With DFT (r2SCAN), we obtain for Cu1 Pt2 Sc4 Zn1 (space group R-3m) a mean net atomic charge of Sc from Bader analysis of 1.60 e, a mean net atomic charge of Pt from Bader analysis of -2.32 e, a mean net atomic charge of Cu from Bader analysis of -0.99 e and a mean net atomic charge of Zn from Bader analysis of -0.77 e.

With DFT (r2SCAN), we obtain for Ca1 Cs2 O6 Pu1 (space group Fm-3m) a mean net atomic charge of Cs from Bader analysis of 0.85 e, a mean net atomic charge of Ca from Bader analysis of 1.65 e, a mean net atomic charge of Pu from Bader analysis of 2.80 e and a mean net atomic charge of O from Bader analysis of -1.03 e.